Calculated properties

## GdFe15InSi15O48 (#1)
r²SCAN+U results
volume of the conventional unit cell (80 atoms): 892.8 Å³

## SrNi3O4 (#65)
DFT (PBEsol) results
volume of the conventional unit cell (Z = 2): 203.9 Å³

## Cs2Rb2OBr2 (I4/mmm)
SevenNet-0 (machine-learned potential) results
volume of the conventional unit cell (Z = 2): 567.2 Å³

## TiTe2S (#11)
HSE06+D3(BJ) results
volume of the conventional unit cell: 171.3 Å³
number of formula units Z: 2

## LaInO3 (P21/m)
r2SCAN meta-GGA results
volume of the conventional unit cell (Z = 2): 163.1 Å³

## MoS2 (R-3m)
r²SCAN+rVV10 results
volume of the conventional unit cell (hexagonal axes): 341.3 Å³
number of formula units Z: 6
volume per atom: 18.96 Å³

## KLaCrO3 (#44)
DFT (PBEsol) results
remark: not the ground state
volume of the conventional unit cell (Z = 2): 173.2 Å³
volume per atom: 14.43 Å³

## LaPt2GaGe (#129)
r2SCAN meta-GGA results
volume of the conventional unit cell: 194.7 Å³
number of formula units Z: 2
volume per atom: 19.47 Å³

## beta-H2CdO2
rev-vdW-DF2 results
volume of the conventional unit cell: 50.18 Å³
number of atoms in the cell: 5
volume per atom: 10.04 Å³

## DyMgPd (#189)
r2SCAN meta-GGA results
volume of the conventional unit cell: 192.6 Å³
number of atoms in the cell: 9

## HfInZn (P4/nmm)
DFT (PBEsol) results
volume of the conventional unit cell: 121.5 Å³
number of formula units Z: 2

## CaZn2Al2Se6 (#1)
r2SCAN meta-GGA results
volume of the conventional unit cell (11 atoms): 289.2 Å³

## TiRhAl2 (#187)
r2SCAN meta-GGA results
volume of the conventional unit cell (Z = 1): 60.95 Å³

## Y3Te2Se2 (C2/m)
r²SCAN+rVV10 results
volume of the conventional unit cell: 410.3 Å³
number of atoms in the cell: 14

## Ti2PdSi2 (#127)
PET-OMat-S (machine-learned potential) results
volume of the conventional unit cell (10 atoms): 148.9 Å³
volume per atom: 14.89 Å³

## GaAl5P6 (#25)
r2SCAN meta-GGA results
volume of the conventional unit cell: 246.2 Å³
number of formula units Z: 1